Computed values

[r²SCAN] AlPtSm (Pnma, No. 62): ΔSC (no 4f moments) = 0.18 meV, relative variation of the superconducting energy gap with 4f local moments excluded = 30 %, superconducting penetration depth λL (4f moments omitted) = 74 nm, superconducting ξ with 4f magnetism excluded = 280 nm, phonon-enhanced Sommerfeld coefficient = 6.6 mJ/(K² mol of formula units), spin-summed Fermi-level DOS = 0.60 per eV per atom
[HSE] AgLi2Y3 (P4/mmm, No. 123): N(E) within ~0.2 eV of EF = 0.646 states/eV per atom
[r²SCAN] AgGa2 (P4/mmm, No. 123): 400–700 nm absorption cross section per volume of a sphere in water in the small-particle limit = 10 μm²/μm³, 700–1350 nm absorption cross section per volume of a sphere in water in the small-particle limit = 3.2 μm²/μm³
[r²SCAN] ordered Hf0.5Ti0.5O2 (P-1, No. 2), Hf 4f core level, reference: hafnium, in space group 194: binding energy relative to the valence band maximum = 14.15 eV, core-level shift = -0.05 eV, initial-state component of the XPS chemical shift = -1.84 eV, final-state relaxation component of ΔBE = 1.79 eV
[LDA] trirutile NiO6Ta2 (remark: in its own antiferromagnetic order): magnetic moment per atom = 0.00 μB/atom
[r2SCAN with HSE06 band edges] LaSiP3 (P21/c), La vacancy, in the growth that favours it most: formation energy ΔEf with the Fermi level at the center of the bandgap = 3.27 eV
[LDA] YCo (Cmcm), -3% uniaxial strain along [100], other dimensions held: N(E) within ~0.2 eV of EF = 0.968 states/eV per atom, average Fermi velocity = 1.742 10⁵ m/s
[r²SCAN] GeRhTa (Pnma, No. 62): magnetic moment per atom = 0.00 μB/atom
[r2SCAN+U] Ba2Mn3O18Se6 (P21/c, No. 14): stiffness matrix element C44 = 26.3 GPa, stiffness matrix element C55 = 22.5 GPa, stiffness matrix element C66 = 38.2 GPa, stiffness matrix element C15 = 1.4 GPa, stiffness matrix element C25 = 1.1 GPa, stiffness matrix element C35 = 1.2 GPa
[r²SCAN] C3In3Sc4Ta2 (C2/c, No. 15): Sc-3d N(EF) per eV per Sc atom = 0.63, Ta-5d N(EF) per eV per Ta atom = 0.75, In-5s N(EF) per eV per In atom = 0.052, In-5p N(EF) per eV per In atom = 0.31, C-2p N(EF) per eV per C atom = 0.11
[r²SCAN] CoFeN4Sr4 (P21/m, No. 11): largest local moment = 2.10 μ_B, magnetic polarization J = 0.00 T, min(E_non-FM) − EFM = -193 meV per magnetic atom
[r2SCAN + spin-orbit coupling] AsCrO6Sr (P312, No. 149): spin-only magnetisation = 0.10 T